First-principles data

Ba2LuUO6 (Fm-3m)
functional: PBE
unit cell volume: 664.0 Å³
number of atoms in the cell: 40

Pd2Ni (P-3m1)
functional: PBEsol
volume of the conventional unit cell: 40.10 Å³
number of formula units Z: 1

ScSn3As4 (Pm-3m)
functional: WC
unit cell volume (8 atoms): 182.2 Å³

Mg17PdGa11 (Cm)
functional: r2SCAN
cell volume (58 atoms): 1099 Å³

HgAlSeI (P3m1)
functional: SevenNet-0 (machine-learned potential)
remark: doubtful: it relaxed to a cell whose proportions differ from the given one's by over 8%
unit-cell volume (4 atoms): 161.1 Å³
volume per atom: 40.27 Å³

TeI2 (P42/mnm)
functional: rev-vdW-DF2
unit-cell volume: 283.0 Å³
number of atoms in the cell: 6

rock-salt BaTe (Fm-3m)
functional: PET-OMAD-S (machine-learned potential)
unit cell volume (8 atoms): 334.9 Å³

YPbPS (P4/mmm)
functional: SevenNet-0 (machine-learned potential)
unit cell volume: 98.11 Å³
number of formula units Z: 1